DFT results

r2SCAN+rVV10, harmonic, at constant volume run on ScHf3Zr2CuTe2 [#62] finished: Cv (r2SCAN, harmonic, T = 298 K) = 215.1 J/(mol K)
r2SCAN meta-GGA run on ScMg4Pd15 [P4/mmm] finished: hull distance = 8 meV/atom, cohesion energy = 4.16 eV atom⁻¹, Fermi-level density of states = 0.88 per eV per atom, γ_bare = 41.6 mJ/(mol K²), density = 9.43 g cm⁻³
PBEsol+DMFT run on MgZr3Ir2NiAl2 [#38] finished: Sommerfeld coefficient γ = 14.265 mJ/(mol K²)
PBEsol+DMFT run on ordered CoNiGe0.5Si0.5 [#123] finished: Sommerfeld coefficient γ = 8.496 mJ/(mol K²)
r2SCAN meta-GGA run on CsCl-type PdBe finished: hull distance = 0.0 meV/atom, cohesion energy = 4.53 eV atom⁻¹, Fermi-level density of states = 0.46 per eV per atom, γ_bare = 2.20 mJ/(mol K²), density = 8.62 g cm⁻³ [lab value: density 8.54 g/cm³ (X-ray density)]
PBEsol+DMFT run on Sc2RuNi [#225] finished: Sommerfeld coefficient γ = 4.832 mJ/(mol K²)
r2SCAN meta-GGA run on CoCu3Ga6 [#156] finished: hull distance = 19 meV/atom, cohesion energy = 3.47 eV atom⁻¹, Fermi-level density of states = 0.22 per eV per atom, γ_bare = 5.3 mJ/(mol K²), density = 7.73 g cm⁻³
r2SCAN meta-GGA run on Ir3AuZn4 [#139] finished: hull distance = 29 meV/atom, cohesion energy = 4.05 eV atom⁻¹, Fermi-level density of states = 0.35 per eV per atom, γ_bare = 6.56 mJ/(mol K²), density = 15.43 g cm⁻³, formation energy with SOC = -0.204 eV atom⁻¹
a learned potential, harmonic, at constant volume, without any electrons' part, on a structure that the potential relaxed and DFT didn't run on NiRh4Bi5 [#194] finished: constant-volume heat capacity CV at 298 K (MLIP, harmonic approximation) = 242 J/(mol K)
a learned potential, harmonic, on a structure that the potential relaxed and DFT didn't run on K6MgSi8 [#205] finished: MLIP ratio of the top to the bottom of the first phonon gap (1 if gapless) = 1.09, zero-point energy from a machine-learned potential = 33.4 meV/atom, harmonic lattice entropy at 298 K from ML force field phonons = 538 J/(mol K)
PBEsol+DMFT run on Ti2S [#194], in the unit cell of Hf2S finished: Sommerfeld coefficient γ = 7.542 mJ/(mol K²)
r2SCAN, harmonic, at constant volume run on Dy2MgS4 [#36] finished: Cv (r2SCAN, harmonic, T = 298 K) = 160.3 J/(mol K)
r2SCAN meta-GGA run on SrAu3Zn2 [P6/mmm] finished: hull distance = 54 meV/atom, cohesion energy = 3.00 eV atom⁻¹, Fermi-level density of states = 0.33 per eV per atom, γ_bare = 4.62 mJ/(mol K²), density = 11.11 g cm⁻³, formation energy with SOC = -0.514 eV atom⁻¹
r2SCAN meta-GGA run on Ca3Ag2Sn4 [#12] finished: hull distance = 33 meV/atom, cohesion energy = 3.31 eV atom⁻¹, Fermi-level density of states = 0.37 per eV per atom, γ_bare = 7.83 mJ/(mol K²), density = 5.65 g cm⁻³, formation energy with SOC = -0.528 eV atom⁻¹
PBEsol+DMFT run on BaNi2Sb2 [#139] finished: Sommerfeld coefficient γ = 7.565 mJ/(mol K²)
PBEsol+DMFT run on NiPt2Pd [#123] finished: Sommerfeld coefficient γ = 22.696 mJ/(mol K²)
r2SCAN meta-GGA run on Zr8Fe3Cu [C222] finished: hull distance = 93 meV/atom, cohesion energy = 5.30 eV atom⁻¹, Fermi-level density of states = 1.13 per eV per atom, γ_bare = 31.8 mJ/(mol K²), density = 6.98 g cm⁻³
r2SCAN+rVV10 run on YbOCl [#166] finished: heat capacity at constant volume (50 K) = 13.8 J/(mol K), heat capacity at constant volume (100 K) = 34.8 J/(mol K), heat capacity at constant volume (200 K) = 55.8 J/(mol K), heat capacity at constant volume (298 K) = 64.5 J/(mol K), heat capacity at constant volume (600 K) = 72.0 J/(mol K), heat capacity at constant volume (1000 K) = 73.8 J/(mol K)
r2SCAN meta-GGA run on Ca4LaAg5 [#123] finished: hull distance = 30 meV/atom, cohesion energy = 2.94 eV atom⁻¹, Fermi-level density of states = 0.80 per eV per atom, γ_bare = 18.9 mJ/(mol K²), density = 5.45 g cm⁻³
PBEsol+DMFT run on RuCo4Al4Si [#38] finished: Sommerfeld coefficient γ = 12.13 mJ/(mol K²)
r2SCAN meta-GGA run on Ti8ON7 [Fm-3m] finished: phonon entropy at 50 K = 3 J/(mol K), phonon entropy at 100 K = 34 J/(mol K), phonon entropy at 200 K = 139 J/(mol K), phonon entropy at 298 K = 243 J/(mol K), phonon entropy at 600 K = 478 J/(mol K), phonon entropy at 1000 K = 672 J/(mol K)
r2SCAN+rVV10 run on C6HN2OS4 [#43] finished: hull distance = 340 meV/atom, cohesion energy = 5.10 eV atom⁻¹, Fermi-level density of states = 0.29 per eV per atom, γ_bare = 9.7 mJ/(mol K²), density = 2.16 g cm⁻³
PBEsol+DMFT run on Sr2RhZnN [P4/mmm] finished: Sommerfeld coefficient γ = 5.300 mJ/(mol K²)
a learned potential, harmonic, at constant volume, without any electrons' part, on a structure that the potential relaxed and DFT didn't run on V2Mo2C3 [#12] finished: constant-volume heat capacity CV at 298 K (MLIP, harmonic approximation) = 124.6 J/(mol K)
r2SCAN meta-GGA run on Pt5Al [#12] finished: hull distance = 42 meV/atom, cohesion energy = 5.79 eV atom⁻¹, Fermi-level density of states = 0.82 per eV per atom, γ_bare = 11.58 mJ/(mol K²), density = 18.51 g cm⁻³, formation energy with SOC = -0.437 eV atom⁻¹
r2SCAN+rVV10 run on Y6AuTe3Se2 [C2/m] finished: hull distance = 0.0 meV/atom, cohesion energy = 5.23 eV atom⁻¹, Fermi-level density of states = 0.30 per eV per atom, γ_bare = 8.6 mJ/(mol K²), density = 6.53 g cm⁻³, formation energy with SOC = -1.667 eV atom⁻¹
r2SCAN meta-GGA run on TiCoIrGa [#216] finished: hull distance = 0.0 meV/atom, cohesion energy = 5.57 eV atom⁻¹, Fermi-level density of states = 0.30 per eV per atom, γ_bare = 2.88 mJ/(mol K²), density = 11.32 g cm⁻³, formation energy with SOC = -0.716 eV atom⁻¹
GGA-PBEsol run on MgYPd2 [#225] finished: lowest ω_opt(Γ) (< 0 if imaginary) = 86.69 cm⁻¹, coefficient of linear expansion at 300 K averaged over the three principal axes = 14.66 ×10⁻⁶ K⁻¹, Grüneisen parameter at 300 K = 2.003, constant-pressure heat capacity (Cp) at 300 K = 99.72 J/(mol K), absolute entropy at 298.15 K = 161.84 J/(mol K)
r2SCAN+rVV10 run on Hg3GaBr [C2] finished: hull distance = 69 meV/atom, cohesion energy = 1.53 eV atom⁻¹, Fermi-level density of states = 0.21 per eV per atom, γ_bare = 2.45 mJ/(mol K²), density = 9.38 g cm⁻³, formation energy with SOC = -0.177 eV atom⁻¹
PBEsol+DMFT run on CrPt [P4/mmm] (remark: not the ground state) finished: Sommerfeld coefficient γ = 21.20 mJ/(mol K²)
r2SCAN meta-GGA run on LuMoO4Cl [#2] finished: heat capacity at constant volume (50 K) = 33.6 J/(mol K), heat capacity at constant volume (100 K) = 75.6 J/(mol K), heat capacity at constant volume (200 K) = 117.6 J/(mol K), heat capacity at constant volume (298 K) = 137.2 J/(mol K), heat capacity at constant volume (600 K) = 161.0 J/(mol K), heat capacity at constant volume (1000 K) = 169.4 J/(mol K)
PBEsol+DMFT run on CrP2, thin (100)-oriented layer, roughly 7 Å in thickness, outermost Cr sites occupied by Mo finished: Sommerfeld coefficient γ = 2.871 mJ/(mol K²)